Calculated properties

compound & symmetry & case & method & result & experimental value \\
\hline
Y$_3$Ag$_2$Al$_7$ & R$\bar{3}$m, No. 166 & - & r2SCAN & E above hull 0.0 meV atom⁻¹; cohesive energy per atom 4.10 eV/atom; density of states at the Fermi level 0.35 per eV per atom; bare Sommerfeld coefficient 9.8 mJ/(mol K²); density ρ 4.80 g/cm3 & - \\
Hf$_4$PdAu & P4/mmm, No. 123 & - & r2SCAN & E above hull 2 meV atom⁻¹; cohesive energy per atom 5.98 eV/atom; density of states at the Fermi level 0.63 per eV per atom; bare Sommerfeld coefficient 8.88 mJ/(mol K²); density ρ 14.23 g/cm3; formation energy with SOC -0.495 eV/atom & - \\
Fe$_2$Pd$_3$Au$_3$ & Pmmm, No. 47 & - & r2SCAN & E above hull 34 meV atom⁻¹; cohesive energy per atom 4.08 eV/atom; density of states at the Fermi level 0.37 per eV per atom; bare Sommerfeld coefficient 6.96 mJ/(mol K²); density ρ 13.79 g/cm3; formation energy with SOC -0.104 eV/atom & - \\
MgAu$_5$Zn & P4/mmm, No. 123 & - & r2SCAN & E above hull 58 meV atom⁻¹; cohesive energy per atom 3.15 eV/atom; density of states at the Fermi level 0.32 per eV per atom; bare Sommerfeld coefficient 5.18 mJ/(mol K²); density ρ 14.33 g/cm3; formation energy with SOC -0.254 eV/atom & - \\
Ti2MnRh2CoAl2 & P-4m2 & - & PBEsol+DMFT & electronic specific-heat coefficient γ 5.408 mJ/(mol K²) & - \\
Ba$_2$Cu$_2$O$_5$ & Pna2$_1$, No. 33 & - & r2SCAN & constant-volume heat capacity (Cv, 50 K) 45.9 J/(mol K); constant-volume heat capacity (Cv, 100 K) 93.6 J/(mol K); constant-volume heat capacity (Cv, 200 K) 151.2 J/(mol K); constant-volume heat capacity (Cv, 298 K) 180.9 J/(mol K); constant-volume heat capacity (Cv, 600 K) 211.5 J/(mol K); constant-volume heat capacity (Cv, 1000 K) 219.6 J/(mol K) & - \\
RuSi & R$\bar{3}$m, No. 166 & - & r2SCAN & mean coefficient of linear thermal expansion at T = 300 K 7.903 ppm/°C; Grüneisen coefficient at a temperature of 300 K 2.261; constant-pressure heat capacity at 300 K 44.78 J/(mol K); entropy (298.15 K) 46.70 J/(mol K) & - \\
Ca2LaO6Ru & P-1, No. 2 & - & r2SCAN & constant-volume heat capacity (Cv, 50 K) 32 J/(mol K); constant-volume heat capacity (Cv, 100 K) 86 J/(mol K); constant-volume heat capacity (Cv, 200 K) 163 J/(mol K); constant-volume heat capacity (Cv, 298 K) 200 J/(mol K); constant-volume heat capacity (Cv, 600 K) 235 J/(mol K); constant-volume heat capacity (Cv, 1000 K) 244 J/(mol K) & - \\
Nb$_2$Co$_7$ & C2/m, No. 12 & -1.6% biaxial strain in the (100) plane & PBEsol+DMFT & electronic specific-heat coefficient γ 57.852 mJ/(mol K²) & - \\
L10 TiAl & - & - & PBEsol+DMFT & electronic specific-heat coefficient γ 5.782 mJ/(mol K²) & - \\
ilmenite-type MnVO$_3$ & P$\bar{1}$, No. 2 & - & r2SCAN+U & constant-volume heat capacity (Cv, 50 K) 10.0 J/(mol K); constant-volume heat capacity (Cv, 100 K) 35.0 J/(mol K); constant-volume heat capacity (Cv, 200 K) 75.0 J/(mol K); constant-volume heat capacity (Cv, 298 K) 95.5 J/(mol K); constant-volume heat capacity (Cv, 600 K) 116.0 J/(mol K); constant-volume heat capacity (Cv, 1000 K) 121.5 J/(mol K) & - \\
TaCoNiRh & Pmmm, No. 47 & - & r2SCAN & E above hull 12 meV atom⁻¹; cohesive energy per atom 6.06 eV/atom; density of states at the Fermi level 0.28 per eV per atom; bare Sommerfeld coefficient 2.64 mJ/(mol K²); density ρ 12.97 g/cm3; formation energy with SOC -0.367 eV/atom & - \\
Mn$_5$Co$_3$ & P4/mmm, No. 123 & - & r2SCAN, harmonic & upper bound over lower bound of the lowest forbidden phonon frequency range (DFT-r2SCAN, 1 if there is none) 1; ZPVE (r²SCAN) 39.8 meV atom⁻¹; vibrational contribution to the entropy at 298 K using the r²SCAN functional 209.6 J/(mol K) & - \\
YCo$_2$Si$_2$ & I4/mmm, No. 139 & at 10 GPa & PBEsol+DMFT & electronic specific-heat coefficient γ 7.555 mJ/(mol K²) & - \\
Co2Cu2NiAg & Amm2 & - & PBEsol+DMFT & electronic specific-heat coefficient γ 122.82 mJ/(mol K²) & - \\
LaFeGa$_3$ & I4mm, No. 107 & - & PBEsol+DMFT & electronic specific-heat coefficient γ 39.030 mJ/(mol K²) & - \\
Sc$_3$IrO & Pm$\bar{3}$m, No. 221 & - & r2SCAN & E above hull 116 meV atom⁻¹; cohesive energy per atom 6.11 eV/atom; density of states at the Fermi level 1.01 per eV per atom; bare Sommerfeld coefficient 11.95 mJ/(mol K²); density ρ 7.21 g/cm3; formation energy with SOC -1.706 eV/atom & - \\
theta-CuGa$_2$ & P4/mmm, No. 123 & - & r2SCAN & E above hull 20 meV atom⁻¹; cohesive energy per atom 3.27 eV/atom; density of states at the Fermi level 0.23 per eV per atom; bare Sommerfeld coefficient 1.65 mJ/(mol K²); density ρ 7.40 g/cm3 & - \\
Ru$_2$CuAg & Pmmm, No. 47 & - & PBEsol & mean coefficient of linear thermal expansion at T = 300 K 10.46 ppm/°C; Grüneisen coefficient at a temperature of 300 K 2.176; constant-pressure heat capacity at 300 K 100.24 J/(mol K); entropy (298.15 K) 139.80 J/(mol K) & - \\
ScTi3 & P63/mmc & - & PBEsol+DMFT & electronic specific-heat coefficient γ 11.008 mJ/(mol K²) & - \\
VB & Pnma & on the lattice of MnB & PBEsol+DMFT & electronic specific-heat coefficient γ 1.172 mJ/(mol K²) & - \\
Mg$_2$PdO$_4$ & Imma, No. 74 & - & r2SCAN & constant-volume heat capacity (Cv, 50 K) 8.4 J/(mol K); constant-volume heat capacity (Cv, 100 K) 34.3 J/(mol K); constant-volume heat capacity (Cv, 200 K) 91.7 J/(mol K); constant-volume heat capacity (Cv, 298 K) 125.3 J/(mol K); constant-volume heat capacity (Cv, 600 K) 159.6 J/(mol K); constant-volume heat capacity (Cv, 1000 K) 168.7 J/(mol K) & - \\
A15 W & - & - & PBEsol+SOC & electron-phonon coupling parameter λ$_{ep}$ 0.27; percentage of the electron-phonon coupling constant λ from the three lowest branches 12 %; SC transition temperature (Tc) 0.00 K; anisotropic T$_c$ 0.00 K; Sommerfeld constant γ including the electron-phonon factor (1 + λ) 1.0 mJ/(K² mol of formula units); density of states at the Fermi level for both spins 0.34 per eV per atom & superconducting temperature = 3.1 K (β); W (Im-3m): electron–phonon coupling constant = 0.28 (by McMillan's formula); W (bcc, Im-3m): Sommerfeld coefficient = 0.9 mJ/(mol K²) \\
beta-MgAgSb & P4/nmm, No. 129 & - & r2SCAN & E above hull 46 meV atom⁻¹; cohesive energy per atom 2.62 eV/atom; density of states at the Fermi level 0.10 per eV per atom; bare Sommerfeld coefficient 0.69 mJ/(mol K²); density ρ 6.33 g/cm3; formation energy with SOC -0.241 eV/atom & - \\